Sc2AsSe (R-3m, No. 166)
functional: r2SCAN
plasma frequency: 4.50 eV
rms Fermi velocity: 6.11 ×10⁵ m/s
resistivity times mean free path: 15.5 ×10⁻¹⁶ Ω m²
lowest plasma frequency: 4.09 eV
highest plasma frequency: 4.69 eV
resistivity times mean free path along best axis: 14.4 ×10⁻¹⁶ Ω m²

Zr3FeN (Cmcm)
functional: r2SCAN
plasma frequency: 2.11 eV
rms Fermi velocity: 2.08 ×10⁵ m/s
resistivity times mean free path: 24.6 ×10⁻¹⁶ Ω m²
lowest plasma frequency: 1.45 eV
highest plasma frequency: 2.69 eV
resistivity times mean free path along best axis: 16.3 ×10⁻¹⁶ Ω m²

Ti5CoNi4 (P4/mmm)
functional: r2SCAN
plasma frequency: 4.35 eV
rms Fermi velocity: 3.33 ×10⁵ m/s
resistivity times mean free path: 9.29 ×10⁻¹⁶ Ω m²
lowest plasma frequency: 2.69 eV
highest plasma frequency: 4.97 eV
resistivity times mean free path along best axis: 7.21 ×10⁻¹⁶ Ω m²

vanadium iridium nitride V2IrN (R3m, No. 160)
functional: r2SCAN
plasma frequency: 4.65 eV
rms Fermi velocity: 3.62 ×10⁵ m/s
resistivity times mean free path: 8.88 ×10⁻¹⁶ Ω m²
lowest plasma frequency: 3.31 eV
highest plasma frequency: 5.19 eV
resistivity times mean free path along best axis: 7.24 ×10⁻¹⁶ Ω m²

Sr2Au3Al intermetallic (Pmm2, No. 25)
functional: r2SCAN
plasma frequency: 4.57 eV
rms Fermi velocity: 5.92 ×10⁵ m/s
resistivity times mean free path: 15.8 ×10⁻¹⁶ Ω m²
lowest plasma frequency: 3.73 eV
highest plasma frequency: 5.03 eV
resistivity times mean free path along best axis: 13.5 ×10⁻¹⁶ Ω m²

Rh2SnBi intermetallic (Pmc21, No. 26)
functional: r2SCAN
plasma frequency: 3.45 eV
rms Fermi velocity: 6.57 ×10⁵ m/s
resistivity times mean free path: 28.6 ×10⁻¹⁶ Ω m²
lowest plasma frequency: 2.59 eV
highest plasma frequency: 4.62 eV
resistivity times mean free path along best axis: 16.2 ×10⁻¹⁶ Ω m²

CoNiZnAl (F-43m)
functional: r2SCAN
plasma frequency: 4.83 eV
rms Fermi velocity: 6.28 ×10⁵ m/s
resistivity times mean free path: 13.5 ×10⁻¹⁶ Ω m²

LaPt2Ge2 (P4/nmm)
functional: r2SCAN
plasma frequency: 4.48 eV
rms Fermi velocity: 5.40 ×10⁵ m/s
resistivity times mean free path: 14.0 ×10⁻¹⁶ Ω m²
lowest plasma frequency: 2.10 eV
highest plasma frequency: 5.28 eV
resistivity times mean free path along best axis: 10.2 ×10⁻¹⁶ Ω m²

BaAuAl2 intermetallic (Cmcm, No. 63)
functional: r2SCAN
plasma frequency: 4.05 eV
rms Fermi velocity: 6.20 ×10⁵ m/s
resistivity times mean free path: 19.6 ×10⁻¹⁶ Ω m²
lowest plasma frequency: 3.13 eV
highest plasma frequency: 4.60 eV
resistivity times mean free path along best axis: 15.9 ×10⁻¹⁶ Ω m²

BaMgIn2Ga2 intermetallic (P-3m1, No. 164)
functional: r2SCAN
plasma frequency: 5.52 eV
rms Fermi velocity: 7.89 ×10⁵ m/s
resistivity times mean free path: 14.1 ×10⁻¹⁶ Ω m²
lowest plasma frequency: 3.41 eV
highest plasma frequency: 6.31 eV
resistivity times mean free path along best axis: 11.4 ×10⁻¹⁶ Ω m²

strontium aluminum silicide SrAlSi (P-6m2, No. 187)
functional: r2SCAN
plasma frequency: 3.77 eV
rms Fermi velocity: 5.81 ×10⁵ m/s
resistivity times mean free path: 20.7 ×10⁻¹⁶ Ω m²
lowest plasma frequency: 2.92 eV
highest plasma frequency: 4.12 eV
resistivity times mean free path along best axis: 17.2 ×10⁻¹⁶ Ω m²

Zr2Ag4Zn3 intermetallic (Fmmm, No. 69)
functional: r2SCAN
plasma frequency: 3.39 eV
rms Fermi velocity: 4.17 ×10⁵ m/s
resistivity times mean free path: 19.7 ×10⁻¹⁶ Ω m²
lowest plasma frequency: 3.32 eV
highest plasma frequency: 3.50 eV
resistivity times mean free path along best axis: 18.9 ×10⁻¹⁶ Ω m²

CaPd2Pt3 intermetallic (P6/mmm, No. 191)
functional: r2SCAN
plasma frequency: 4.90 eV
rms Fermi velocity: 5.57 ×10⁵ m/s
resistivity times mean free path: 12.3 ×10⁻¹⁶ Ω m²
lowest plasma frequency: 4.72 eV
highest plasma frequency: 5.24 eV
resistivity times mean free path along best axis: 9.12 ×10⁻¹⁶ Ω m²

LaTa2Ir2 (I4/mmm)
functional: r2SCAN
plasma frequency: 4.53 eV
rms Fermi velocity: 5.09 ×10⁵ m/s
resistivity times mean free path: 13.0 ×10⁻¹⁶ Ω m²
lowest plasma frequency: 3.56 eV
highest plasma frequency: 4.94 eV
resistivity times mean free path along best axis: 10.9 ×10⁻¹⁶ Ω m²

La5Mg4Zn4 intermetallic (I4/m, No. 87)
functional: r2SCAN
plasma frequency: 2.23 eV
rms Fermi velocity: 2.59 ×10⁵ m/s
resistivity times mean free path: 28.5 ×10⁻¹⁶ Ω m²
lowest plasma frequency: 2.15 eV
highest plasma frequency: 2.38 eV
resistivity times mean free path along best axis: 25.9 ×10⁻¹⁶ Ω m²

Ca3Pd4Bi2 (C2/m)
functional: r2SCAN
plasma frequency: 2.94 eV
rms Fermi velocity: 5.60 ×10⁵ m/s
resistivity times mean free path: 34.9 ×10⁻¹⁶ Ω m²
lowest plasma frequency: 0.78 eV
highest plasma frequency: 4.39 eV
resistivity times mean free path along best axis: 17.0 ×10⁻¹⁶ Ω m²

Ca6LaTe8 (Fm-3m)
functional: r2SCAN+rVV10
plasma frequency: 1.42 eV
rms Fermi velocity: 2.21 ×10⁵ m/s
resistivity times mean free path: 59.0 ×10⁻¹⁶ Ω m²

lead tantalum sulfide PbTa3S6 (P63/mcm, No. 193)
functional: r2SCAN
plasma frequency: 2.28 eV
rms Fermi velocity: 4.08 ×10⁵ m/s
resistivity times mean free path: 38.6 ×10⁻¹⁶ Ω m²
lowest plasma frequency: 0.60 eV
highest plasma frequency: 2.76 eV
resistivity times mean free path along best axis: 26.4 ×10⁻¹⁶ Ω m²

FeCo2Ir intermetallic (P4/mmm, No. 123)
functional: r2SCAN
plasma frequency: 6.29 eV
rms Fermi velocity: 5.34 ×10⁵ m/s
resistivity times mean free path: 7.72 ×10⁻¹⁶ Ω m²
lowest plasma frequency: 5.96 eV
highest plasma frequency: 6.45 eV
resistivity times mean free path along best axis: 7.71 ×10⁻¹⁶ Ω m²

bismuth scandium nitride BiSc4N3 (P63/mmc, No. 194)
functional: r2SCAN
plasma frequency: 4.42 eV
rms Fermi velocity: 5.75 ×10⁵ m/s
resistivity times mean free path: 16.3 ×10⁻¹⁶ Ω m²
lowest plasma frequency: 2.53 eV
highest plasma frequency: 5.11 eV
resistivity times mean free path along best axis: 12.8 ×10⁻¹⁶ Ω m²

La2Ni3RuGa4 (P-4m2)
functional: r2SCAN
plasma frequency: 3.59 eV
rms Fermi velocity: 3.95 ×10⁵ m/s
resistivity times mean free path: 16.2 ×10⁻¹⁶ Ω m²
lowest plasma frequency: 2.67 eV
highest plasma frequency: 3.98 eV
resistivity times mean free path along best axis: 13.3 ×10⁻¹⁶ Ω m²

scandium cobalt arsenide ScCoAs (P-62m, No. 189)
functional: r2SCAN
plasma frequency: 1.56 eV
rms Fermi velocity: 2.97 ×10⁵ m/s
resistivity times mean free path: 61.6 ×10⁻¹⁶ Ω m²
lowest plasma frequency: 1.40 eV
highest plasma frequency: 1.83 eV
resistivity times mean free path along best axis: 46.2 ×10⁻¹⁶ Ω m²

Nb2PdPt3 intermetallic (Pmm2, No. 25)
functional: r2SCAN
plasma frequency: 6.08 eV
rms Fermi velocity: 6.25 ×10⁵ m/s
resistivity times mean free path: 8.72 ×10⁻¹⁶ Ω m²
lowest plasma frequency: 3.52 eV
highest plasma frequency: 8.01 eV
resistivity times mean free path along best axis: 5.17 ×10⁻¹⁶ Ω m²

LaSb2O6 (P-31m, No. 162)
functional: r2SCAN
plasma frequency: 1.92 eV
rms Fermi velocity: 2.92 ×10⁵ m/s
resistivity times mean free path: 40.3 ×10⁻¹⁶ Ω m²
lowest plasma frequency: 0.18 eV
highest plasma frequency: 2.34 eV
resistivity times mean free path along best axis: 27.0 ×10⁻¹⁶ Ω m²

YMg3Au4 intermetallic (P4/mmm, No. 123)
functional: r2SCAN
plasma frequency: 6.92 eV
rms Fermi velocity: 9.52 ×10⁵ m/s
resistivity times mean free path: 10.1 ×10⁻¹⁶ Ω m²
lowest plasma frequency: 6.77 eV
highest plasma frequency: 7.22 eV
resistivity times mean free path along best axis: 8.95 ×10⁻¹⁶ Ω m²

Mg2IrGa (P63/mmc)
functional: r2SCAN
plasma frequency: 5.18 eV
rms Fermi velocity: 5.93 ×10⁵ m/s
resistivity times mean free path: 12.1 ×10⁻¹⁶ Ω m²
lowest plasma frequency: 3.96 eV
highest plasma frequency: 5.69 eV
resistivity times mean free path along best axis: 11.1 ×10⁻¹⁶ Ω m²

Ba2AgIn2 intermetallic (C2/m, No. 12)
functional: r2SCAN
plasma frequency: 2.21 eV
rms Fermi velocity: 3.32 ×10⁵ m/s
resistivity times mean free path: 37.0 ×10⁻¹⁶ Ω m²
lowest plasma frequency: 1.77 eV
highest plasma frequency: 2.51 eV
resistivity times mean free path along best axis: 30.2 ×10⁻¹⁶ Ω m²

Y2ScPd2 intermetallic (P4/mbm, No. 127)
functional: r2SCAN
plasma frequency: 2.34 eV
rms Fermi velocity: 2.56 ×10⁵ m/s
resistivity times mean free path: 25.3 ×10⁻¹⁶ Ω m²
lowest plasma frequency: 1.88 eV
highest plasma frequency: 3.06 eV
resistivity times mean free path along best axis: 15.6 ×10⁻¹⁶ Ω m²

Hf5In2 intermetallic (C2/m, No. 12)
functional: r2SCAN
plasma frequency: 2.95 eV
rms Fermi velocity: 2.97 ×10⁵ m/s
resistivity times mean free path: 18.1 ×10⁻¹⁶ Ω m²
lowest plasma frequency: 2.31 eV
highest plasma frequency: 3.56 eV
resistivity times mean free path along best axis: 14.0 ×10⁻¹⁶ Ω m²

CaAgZn10 intermetallic (Pmmm, No. 47)
functional: r2SCAN
plasma frequency: 5.69 eV
rms Fermi velocity: 8.21 ×10⁵ m/s
resistivity times mean free path: 13.4 ×10⁻¹⁶ Ω m²
lowest plasma frequency: 5.07 eV
highest plasma frequency: 6.32 eV
resistivity times mean free path along best axis: 12.0 ×10⁻¹⁶ Ω m²

CaPtSn2 intermetallic (Cmcm, No. 63)
functional: r2SCAN
plasma frequency: 4.57 eV
rms Fermi velocity: 8.00 ×10⁵ m/s
resistivity times mean free path: 19.7 ×10⁻¹⁶ Ω m²
lowest plasma frequency: 4.35 eV
highest plasma frequency: 4.93 eV
resistivity times mean free path along best axis: 16.2 ×10⁻¹⁶ Ω m²

barium palladium oxide Ba3PdO (C2/c, No. 15)
functional: r2SCAN+rVV10
plasma frequency: 1.36 eV
rms Fermi velocity: 2.19 ×10⁵ m/s
resistivity times mean free path: 61.8 ×10⁻¹⁶ Ω m²
lowest plasma frequency: 0.93 eV
highest plasma frequency: 1.59 eV
resistivity times mean free path along best axis: 44.9 ×10⁻¹⁶ Ω m²